DFT results

Ni<sub>2</sub>Cd<sub>3</sub> (P-3m1, trigonal), on the lattice of Pd2Cd3 / PBEsol+DMFT / largest screened d-shell local moment in the paramagnetic phase 0.137 Bohr magnetons / largest unscreened (instantaneous) d-shell local moment 0.923 Bohr magnetons / mass enhancement m*/m 1.502
LaTiSiGe<sub>2</sub> (I-4m2, tetragonal) / PBEsol+DMFT / largest screened d-shell local moment in the paramagnetic phase 0.116 Bohr magnetons / largest unscreened (instantaneous) d-shell local moment 1.638 Bohr magnetons / mass enhancement m*/m 1.077
HfZrVS6 (P312) / PBEsol+DMFT / largest screened d-shell local moment in the paramagnetic phase 1.051 Bohr magnetons / largest unscreened (instantaneous) d-shell local moment 1.907 Bohr magnetons / mass enhancement m*/m 1.949
NiAg<sub>2</sub>Cu<sub>4</sub> (R3m, rhombohedral), (11-20)-oriented surface, 4.0 Å film / PBEsol+DMFT / largest screened d-shell local moment in the paramagnetic phase 0.666 Bohr magnetons / largest unscreened (instantaneous) d-shell local moment 1.020 Bohr magnetons
Ti<sub>3</sub>Pd<sub>2</sub>Al<sub>2</sub> (R-3m, rhombohedral) / PBEsol+DMFT / largest screened d-shell local moment in the paramagnetic phase 0.674 Bohr magnetons / largest unscreened (instantaneous) d-shell local moment 1.751 Bohr magnetons
PdNi5 (P-3m1), (10-10) surface, 6.6 Å film / PBEsol+DMFT / largest screened d-shell local moment in the paramagnetic phase 0.891 Bohr magnetons / largest unscreened (instantaneous) d-shell local moment 1.051 Bohr magnetons
B2 TiRu (Pm-3m, cubic), +6.75% shear strain between [001] and [110] / PBEsol+DMFT / largest screened d-shell local moment in the paramagnetic phase 0.029 Bohr magnetons / largest unscreened (instantaneous) d-shell local moment 1.556 Bohr magnetons / mass enhancement m*/m 1.117
MnPdSeS3 (Cm) / PBEsol+DMFT / largest screened d-shell local moment in the paramagnetic phase 3.208 Bohr magnetons / largest unscreened (instantaneous) d-shell local moment 3.441 Bohr magnetons